First-principles data

Q: What does PET-OMat-S (machine-learned potential) give for La2NiCu [Amm2, orthorhombic]?
A: The unit-cell volume (8 atoms) is 191.5 Å³.

Task: estimate the r2SCAN meta-GGA result for wurtzite silver iodide.
Answer: unit-cell volume (4 atoms) 142.3 Å³

Q: What does r2SCAN meta-GGA give for TcIrSi3 [Pna2_1, orthorhombic]?
A: The unit-cell volume is 560.4 Å³ and the number of formula units Z is 8.

Q: What does GGA-PBEsol give for orthorhombic distrontium silicide [Pnma, orthorhombic]?
A: The unit-cell volume is 385.2 Å³ and the number of formula units Z is 4.

Q: What does HISS give for Ba3Zn2Sb4 [C2/m, monoclinic]?
A: The unit-cell volume (Z = 2) is 603.8 Å³.

Q: What does HSE06 hybrid DFT give for Cr3WCu4Al4 [I4mm, tetragonal]?
A: The unit-cell volume is 309.2 Å³ and the number of atoms in the cell is 24.

Task: estimate the HSE06 hybrid DFT result for La3CuSnSe7 [P6_3, hexagonal].
Answer: unit-cell volume 635.6 Å³ and number of formula units Z 2

Q: What does r2SCAN meta-GGA give for Ir4Tl4AlB [C2/m, monoclinic]?
A: The unit-cell volume is 356.5 Å³ and the number of formula units Z is 2.

Task: estimate the r²SCAN+D3 result for rock-salt europium selenide [Fm-3m, cubic].
Answer: unit-cell volume 224.6 Å³ and number of atoms in the cell 8

Task: estimate the r2SCAN meta-GGA result for K2U3O9 [P-3m1, trigonal].
Answer: unit-cell volume (Z = 1) 230.2 Å³ and volume per atom 16.44 Å³

Q: What does GGA-PBEsol give for In3GaO6 [R32]?
A: The unit-cell volume (hexagonal axes, 60 atoms) is 718.5 Å³ and the volume per atom is 11.97 Å³.

Task: estimate the SevenNet-0 (machine-learned potential) result for baddeleyite-type hafnia.
Answer: unit-cell volume 139.6 Å³ and number of atoms in the cell 12

Task: estimate the GGA-PBEsol result for LaCo2P4 [I4/mmm, tetragonal].
Answer: unit-cell volume (14 atoms) 223.2 Å³

Q: What does r2SCAN meta-GGA give for CuGe4P3 [Pc, monoclinic]?
A: The unit-cell volume (16 atoms) is 319.7 Å³.

Task: estimate the PBE+D3(BJ) result for Sb4Se3Te3 [Pm, monoclinic].
Answer: unit-cell volume 287.7 Å³ and number of formula units Z 1

Task: estimate the GGA-PBE result for HoCo4B4 [P4_2/nmc, tetragonal].
Answer: unit-cell volume (Z = 2) 173.7 Å³

Q: What does HSE03 give for MgSc2Ga [Fm-3m, cubic]?
A: The unit-cell volume (Z = 4) is 324.7 Å³.

Q: What does PET-MAD-S 1.6 (machine-learned potential) give for ordered Sn0.5Si2.5As4 [Pm, monoclinic]?
A: The unit-cell volume (14 atoms) is 339.0 Å³.

Task: estimate the r2SCAN meta-GGA result for silicon nitride [P3, trigonal].
Answer: unit-cell volume 437.6 Å³ and number of formula units Z 6

Q: What does r²SCAN+rVV10 give for Ba5Sb4 [Cmce]?
A: The unit-cell volume is 1466 Å³ and the number of atoms in the cell is 36.

Task: estimate the r²SCAN+rVV10 result for Ag2SnCl6 [R-3].
Answer: unit-cell volume (hexagonal axes) 646.6 Å³, number of formula units Z 3 and volume per atom 23.95 Å³

Q: What does r²SCAN+rVV10 give for Na2BiScTe4 [P2/m, monoclinic]?
A: The unit-cell volume is 243.8 Å³ and the number of atoms in the cell is 8.

Task: estimate the GGA-PBEsol result for CoNi [Fd-3m, cubic].
Answer: unit-cell volume (Z = 16) 331.2 Å³ and volume per atom 10.35 Å³

Task: estimate the DFT-LDA result for MoVC [P21/m].
Answer: unit-cell volume (6 atoms) 67.28 Å³ and volume per atom 11.21 Å³